K2Cu3(SeO3)4 (P-1, #2), temperature: 300 by r2SCAN+U (remark: without scattering by spins) → largest principal value of the r2SCAN+U BTE lattice thermal conductivity tensor at 300 K 1.13 W/m-K, average lattice thermal conductivity of the isotopically pure crystal at 300 K (BTE, r2SCAN+U) 0.78 W/m-K, κL along a at 300 K (BTE, r2SCAN+U) 0.76 W/m-K, b-axis κL at 300 K from the phonon BTE with r2SCAN+U 0.84 W/m-K, phonon thermal conductivity in the c direction at 300 K from the BTE with r2SCAN+U force constants 0.49 W/m-K
Rb5ThO5 (C2/m, #12) by r2SCAN → V/N 22.6 Å³ per atom
In3Ga3S3Te2Se (P31m) by SevenNet-0+D3(BJ) (machine-learned potential) → frequency of the lowest Γ-point optical mode (negative values denote imaginary frequencies) 30.12 1/cm
RhHf3S6 (R-3, #148) by r2SCAN → N(EF) 0.32 per eV per atom
PbMgF6 (R-3, #148) by r2SCAN → position of the strongest infrared absorption band 519 1/cm, intensity of the strongest IR band 673 km/mol, IR intensity summed over all modes 1953 km/mol, ωLO,max 607 1/cm
tin(IV) pyrophosphate (P-1, #2), p-type transport by HSE06 with spin–orbit coupling (remark: The holes are so heavy that they may hop rather than move in bands, which the calculation assumes) → Seebeck coefficient S at T = 600 K and doping concentration 1e+18 cm⁻³ 808 μV/K, Seebeck coefficient S at T = 600 K and doping concentration 1e+19 cm⁻³ 609 μV/K, Seebeck coefficient S at T = 600 K and doping concentration 1e+20 cm⁻³ 411 μV/K, Seebeck coefficient S at T = 600 K and doping concentration 1e+21 cm⁻³ 217 μV/K
Sr2In7 (P-3m1, #164) by r2SCAN → average net Bader charge per Sr atom 1.35 e, average net Bader charge per In atom -0.38 e
Ag2Ga2SeS3 (C2) by r2SCAN+rVV10 → shear modulus 15 GPa, E 43 GPa